Computed values

r²SCAN+rVV10 predicts that K3Cu2SiAs3 (space group P-62m) has a unit cell volume of 218.9 Å³, a number of formula units Z of 1 and a volume per atom of 24.32 Å³. SevenNet-l3i5 (machine-learned potential) predicts that Mg3Al3Sb3SO2 (space group Cm) has a conventional cell volume of 531.9 Å³ and a number of formula units Z of 2. GGA-PBEsol predicts that VRuO3 (space group R32) has a volume of the conventional unit cell (hexagonal axes, Z = 6) of 290.3 Å³ and a volume per atom of 9.677 Å³. PET-OMat-S (machine-learned potential) gives Hf3TaSiGe (space group C2) a unit cell volume of 220.3 Å³, a number of formula units Z of 2 and a volume per atom of 18.36 Å³. r²SCAN gives aluminium nitride a cell volume (Z = 2) of 41.54 Å³ and a volume per atom of 10.38 Å³. PET-OMat-S (machine-learned potential) gives FeRh2Pb (space group I4/mmm) a conventional cell volume (Z = 2) of 128.0 Å³. LDA predicts that Ni2AuIn (space group P4/mmm) has a unit cell volume (Z = 1) of 55.04 Å³. r²SCAN gives Ba4Ge3O10 (space group P2/c) a cell volume V (34 atoms) of 569.5 Å³. SevenNet-0 (machine-learned potential) gives wurtzite indium monoantimonide a unit cell volume (4 atoms) of 146.2 Å³. RPBE predicts that Cs2BrI (space group P4/mmm) has a cell volume V of 211.6 Å³ and a number of formula units Z of 1. CHGNet 0.3.0 (machine-learned potential) predicts that Fe2P2O7 (space group P21/c) has a unit-cell volume of 252.4 Å³, a number of atoms in the cell of 22 and a volume per atom of 11.47 Å³. r²SCAN+rVV10 gives Ba2InSbTe5 (space group Cmc21) a unit-cell volume of 1311 Å³ and a number of atoms in the cell of 36. PET-MAD-S 1.6 (machine-learned potential) gives CoNi3Si4 (space group R3) a cell volume (hexagonal axes) of 262.3 Å³ and a number of formula units Z of 3. HSE06+D3(BJ) predicts that WPtMo2S8 (space group P-6m2) has a unit cell volume (Z = 1) of 204.4 Å³. r²SCANh gives NaTlS2 (space group R-3m) a unit cell volume (hexagonal axes) of 264.8 Å³ and a number of atoms in the cell of 12. r²SCAN predicts that VRhPt (space group Amm2) has a conventional cell volume of 168.4 Å³ and a number of formula units Z of 4.